According to r2SCAN, Cs4RbK3F8 (space group R-3m) has a mean Bader basin volume (Cs) of 34.4 Å³, a mean Bader basin volume (Rb) of 25.8 Å³, a mean Bader basin volume (K) of 20.7 Å³ and a mean Bader basin volume (F) of 18.3 Å³.

According to r2SCAN, Ti4Ir7Si6 (space group Im-3m) has a field gradient Vzz (Ti) of 10.5 ×10²¹ V/m², a field gradient's asymmetry (Ti) of 0.00, a quadrupole coupling size (Ti) of 62.9 MHz and a highest NQR line (Ti) of 13.5 MHz.

According to PBEsol+D3(BJ), a (110)-oriented HgZnO2 surface (space group I-42d) (film 7.0 angstroms in thickness) has a surface energy of 1.2 J/m2.

According to r2SCAN, Na2Ti2Bi2O (space group I4/mmm) has a mean Bader basin volume (Na) of 10.0 Å³, a mean Bader basin volume (Ti) of 11.6 Å³, a mean Bader basin volume (Bi) of 46.4 Å³ and a mean Bader basin volume (O) of 13.5 Å³.

According to r2SCAN+rVV10, Mg3CdSb4 (space group P2_1) has a bulk modulus of 44 GPa.

According to Stillinger-Weber (force field), HgZnSSe (space group R3m) (biaxially strained by -3% in the (0001) plane) has a lowest optical phonon at the zone centre (negative if imaginary) of 74.17 cm⁻¹.

At the r2SCAN level, Ag6Zn5Ga (space group Cmmm) shows a nearest neighbours (Ag–Zn) of 2.71 Å and a nearest neighbours (Ag–Ga) of 2.74 Å.

At the PET-MAD-S 1.6 (machine-learned potential) level, RbCdIrIBr3Cl2 (space group P1) shows a formation energy of -1.1 eV/atom.